crystal & symmetry & theory & remark & result \\
\hline
LiH & Fm-3m & B3LYP & - & cell volume (Z = 4) 64.16 Å³ \\
ordered RbBaAs0.5Sb0.5 & P4mm & DFT (PBEsol) & - & unit-cell volume 273.0 Å³; number of atoms in the cell 6 \\
HgCd3S4 & P-43m & r2SCAN+rVV10 & - & conventional cell volume 201.4 Å³; number of formula units Z 1 \\
BaCu2V2O8 & I-42d & r2SCAN+U & - & unit cell volume 1333 Å³; number of formula units Z 8 \\
CsZnP & P-6m2 & DFT (r2SCAN) & - & unit cell volume 84.73 Å³; number of formula units Z 1 \\
Ga5AlAs6 & Pm & GFN1-xTB (tight binding) & - & unit cell volume 283.9 Å³; number of atoms in the cell 12 \\
LuAl3SiC4 & P3m1 & hybrid DFT (HSE06) & - & cell volume V (Z = 1) 105.3 Å³ \\
La4PNSe2 & P2/m & r2SCAN+rVV10 & - & unit-cell volume (8 atoms) 203.5 Å³ \\
B2 PdIn & - & r2SCAN+rVV10 & - & cell volume 34.38 Å³; number of formula units Z 1; volume per atom 17.19 Å³ \\
TiWRhGa & Imm2 & HISS & - & conventional cell volume (Z = 2) 116.5 Å³ \\
Y3Cu7Zn2 & R-3m & DFT (r2SCAN) & - & conventional cell volume (hexagonal axes, 36 atoms) 575.3 Å³; volume per atom 15.98 Å³ \\
spinel CdSc2Se4 & - & r2SCAN+rVV10 & - & conventional cell volume 1416 Å³; number of atoms in the cell 56 \\
Ti4WC2N3 & R3m & PET-OMat-S (machine-learned potential) & - & volume of the conventional unit cell (hexagonal axes) 299.5 Å³; number of formula units Z 3; volume per atom 9.982 Å³ \\
tetrataenite (NiFe) & - & MACE-MPA-0 (machine-learned potential) & - & volume of the conventional unit cell 22.77 Å³; number of atoms in the cell 2 \\
RePt3 & R-3m & DFT (r2SCAN) & - & unit cell volume (hexagonal axes) 180.7 Å³; number of formula units Z 3 \\
Cs3ScBr6 & R-3 & rev-vdW-DF2 & - & unit cell volume (hexagonal axes, Z = 3) 1222 Å³ \\
Bi5Al2O12 & C2/m & DFT (r2SCAN) & - & unit cell volume (38 atoms) 500.5 Å³ \\
ZrAuZn4 & P6/mmm & SevenNet-l3i5 (machine-learned potential) & - & volume of the conventional unit cell 97.62 Å³; number of atoms in the cell 6 \\
ThFe5Al7 & Imm2 & DFT (r2SCAN) & - & volume of the conventional unit cell 387.4 Å³; number of atoms in the cell 26 \\
NbC & F-43m & PET-OMat-S (machine-learned potential) & - & unit cell volume 114.9 Å³; number of atoms in the cell 8 \\
Th7Rh3 & P63mc & vdW-DF2 & - & unit cell volume 607.6 Å³; number of formula units Z 2 \\
ordered Hf1.5Zr0.5OTe & P3m1 & MACE-MPA-0 (machine-learned potential) & - & unit cell volume (8 atoms) 143.0 Å³; volume per atom 17.87 Å³ \\
Nb3TiC2Ge2 & P3m1 & hybrid DFT (HSE06) & - & volume of the conventional unit cell 111.1 Å³; number of atoms in the cell 8 \\
La2SH4 & R-3m & DFT (LDA) & - & cell volume (hexagonal axes, 21 atoms) 289.8 Å³ \\
Ba2PdS & Imma & DFT (r2SCAN) & - & unit cell volume 1074 Å³; number of atoms in the cell 32 \\
MnNi3 & Pmmn & SevenNet-0 (machine-learned potential) & - & conventional cell volume 89.52 Å³; number of formula units Z 2; volume per atom 11.19 Å³ \\
W2MnS4Se2 & P3m1 & rVV10 & not the ground state & unit cell volume 174.6 Å³; number of atoms in the cell 9 \\
WMoS3O & Amm2 & PET-MAD-S 1.6 (machine-learned potential) & - & cell volume V (12 atoms) 194.5 Å³ \\
Li2VBr2Cl2 & Cmmm & DFT (r2SCAN) & - & unit cell volume 295.3 Å³; number of atoms in the cell 14; volume per atom 21.09 Å³ \\
Y(BH4)Br2 & Imm2 & r2SCAN+rVV10 & - & unit cell volume 269.4 Å³; number of formula units Z 2; volume per atom 16.84 Å³ \\
CdBe2N2 & P-3m1 & PET-MAD-S 1.6 (machine-learned potential) & - & volume of the unit cell (5 atoms) 44.38 Å³; volume per atom 8.875 Å³ \\
Zr3Sc3Ru2Pt4 & I4/mmm & AM05 & - & unit-cell volume 414.6 Å³; number of atoms in the cell 24 \\